| Crystal | Symmetry | Method | Result |
|---|---|---|---|
| Cs2Ag2F13 | P-1 | DFT (r2SCAN) | volume of the conventional unit cell (17 atoms) 296.5 Å³ |
| ZrGe2SSe5 | Cm | HSE06+D3 | volume of the unit cell 441.6 Å³; number of atoms in the cell 18; volume per atom 24.53 Å³ |
| Na2Sr3NdCuZn4Si5 | R3m, No. 160 | r2SCAN+rVV10 | volume of the unit cell (hexagonal axes, 48 atoms) 1059 Å³ |
| In3GaAsN2Sb | Cm, No. 8 | DFT (PBEsol) | cell volume 335.2 Å³; number of atoms in the cell 16; volume per atom 20.95 Å³ |